Calculated properties

According to MACE-MPA-0+D3(BJ) (machine-learned potential), a two-dimensional (2D) nanosheet of bismuth telluride (R3̄m, No. 166) (2 ML) has a cleaving energy of 0.48 J/m².